Computed values

| Crystal | Symmetry | Functional | Remark | Net magnetic moment [μB/formula unit] |
|---|---|---|---|---|
| Sr2RuAlO6 | Fm-3m | HSE12s | not the ground state | 3.0 |
| ReNb2ZrS8 | No. 156 | rVV10 | doubtful: two programs disagree under rVV10; another spin order may be lower | 1.09 |
| V2Nb4As5 | No. 72 | DFT (PBE) | - | 0.00 |
| Hf2ZrB4C | R-3m | r2SCAN meta-GGA | - | 0.00 |
| TiTaTc2 | Fm-3m | r2SCAN meta-GGA | - | 0.00 |
| CoLa2P2Se | No. 187 | DFT-LDA | another spin order may be lower | 3.0 |
| PdSi26C27 | No. 216 | r2SCAN meta-GGA | the magnetic order is undecided | 0.00 |
| Ca2Na2N | No. 166 | optB86b-vdW | - | 0.00 |
| Ba7SrPb4Ti4O24 | P-43m | r2SCAN meta-GGA | - | 0.00 |
| NiEuSi3 | No. 107 | DFT (PBE) | - | 6.63 |
| Ga2Zr2Ti | No. 127 | DFT-LDA | other calculations of this phase find no net moment | 0.98 |
| ZnSnB2O6 | No. 148 | HSE06 hybrid DFT | - | 0.00 |
| CsAgMoO4 | I-4 | r2SCAN meta-GGA | - | 0.00 |
| Mg2Cu3SbO6 | No. 167 | r2SCAN meta-GGA | - | 0.00 |
| Co2YSb2 | No. 139 | HSE06 hybrid DFT | - | 1.88 |
| GaY4N5 | No. 31 | r2SCAN meta-GGA | - | 0.00 |
| RuHg2RbBr8 | No. 2 | r²SCAN+rVV10 | - | 1.00 |
| YSr2H7 | No. 71 | r²SCAN+rVV10 | - | 0.00 |
| La2MnZnAs2O2 | P-4m2 | HSE06 hybrid DFT | - | 0.00 |
| K2NaAs | P63/mmc | r2SCAN meta-GGA | - | 0.00 |
| CaGeN2 | I-42d | r²SCAN+rVV10 | - | 0.00 |
| MoSnBaO6 | No. 149 | r2SCAN meta-GGA | - | 0.00 |
| Ni3Co5 | No. 65 | DFT (PBEsol) | - | 9.96 |
| Bi2Pd | No. 164 | r²SCAN+rVV10 | - | 0.00 |